DFT (r2SCAN) gives Rb6UMo4O18 [C2/c, #15] an electron density-of-states effective mass of 27 m_e, an electron effective density of states (Nc) at room temperature of 3.4e+21 cm^-3, a gap to the next-higher conduction band of 0.00 eV, a m_h* of 11 m_e, an effective hole mass for density of states calculations of 6.2 m_e and an effective density of states in the valence band at room temperature of 3.8e+20 cm^-3.
r²SCAN+U gives Sr4CoTaO8 [Cmmm, #65] (T = 600 K) a percentage ratio of third-order to harmonic forces under classical thermal sampling of 20, a percentage of the inverse lifetime of heat-carrying phonons due to four-phonon collisions of 14 and a wave-like tunneling share of κ_L in percent of 16.
MS2 predicts that ilmenite CoTiO3 has a calculated bandgap of 1.89 eV. In the lab, CoTiO3 (R-3) shows a band gap of 2.25 eV.
PET-OMat-S (machine-learned potential) gives Sr3Pb3N2Bi2 [P-3m1, #164] (at 2 GPa) an atomic volume of 27.2 Å^3/atom.
r²SCAN+U predicts that LiAlVF6 [P-31c, #163] has a fluorine electric field gradient (V_zz) of -6.97 ×10²¹ V/m² and an electric field gradient asymmetry η at the fluorine nucleus of 0.54.
r²SCAN+rVV10 with HSE06 band edges gives Fm-3m TaN(100) on P-43m Cu3VSe4(110) (remark: this method failed a lab check: a barrier's change between two metals on one substrate) a barrier height Φ_Bn of 0.565 eV and a barrier height Φ_Bp of 1.13 eV.
r²SCAN + SOC predicts that holes in Ca5Ge3 [I4/mcm] (remark: The undoped crystal's own electrons and holes change the coefficient by 10 μV/K or more up to 10²¹ per cm³ at 300 K, up to 10²¹ at 600 K and up to 10²¹ at 900 K, and the second set's often at heavier doping and lower temperature too. Those values, of which some even have their sign reversed, hang on the overlap, and on giving electrons and holes the same relaxation time. r2SCAN can close a real gap. HSE06 gives these bands no gap) has a maximum power factor divided by relaxation time at room temperature of 2.7 ×10¹⁰ W/(m K² s), a maximum power factor divided by relaxation time at 600 K of 2.2 ×10¹⁰ W/(m K² s) and a maximum power factor divided by relaxation time at 900 K of 0.28 ×10¹⁰ W/(m K² s).
DFT (r2SCAN) gives AgNbTeO6 [P-31c, #163] an elastic constant C11 of 209 GPa, an elastic constant C12 of 146 GPa, an elastic constant C13 of 35.7 GPa, an elastic constant C33 of 61.5 GPa, an elastic constant C44 of 9.7 GPa and an elastic constant C15 of 1.3 GPa.
HSE06 + SOC predicts that ordered Cd0.8Zn0.2Se [R3m, #160] has an intrinsic electrical conductivity in the a direction divided by the relaxation time at 900 K of 0.00056 ×10¹⁸ per Ω m s and an undoped electrical conductivity over relaxation time along the c axis at 900 K of 0.00051 ×10¹⁸ per Ω m s.
r²SCAN-L gives Nb3Ir3Ge2Si [P-62m, #189] (remark: doubtful: the average over energy may be far from the value at the Fermi level itself, and can even change the other way) an average DOS within approximately ±0.2 eV of the Fermi level of 0.914 states/eV per atom.
DFT (r2SCAN) predicts that Ca3Ge2N2 [P21/m] has a dip position in the reflection spectrum of 430 nm and a reflectance at the dip of 29 %.
DFT (r2SCAN) gives HfZrRhIr [F-43m, #216] a Drude plasma energy ħΩ_p of 6.22 eV, an rms Fermi velocity ⟨v_F²⟩^(1/2) of 5.49 ×10⁵ m/s and a product of resistivity and mean free path of 7.27 ×10⁻¹⁶ Ω m².